Pb₂Bi₂O₂S₃ [C2/m]; r²SCAN+rVV10; cell volume V 402.8 Å³; number of formula units Z 2